When TiAu6Zn in P4/mmm, No. 123 is calculated with HSE06 (remark: doubtful: it relaxed to a cell whose proportions differ from the given one's by over 8%; another spin order may be lower), the net magnetic moment is 2.02 μB per formula unit.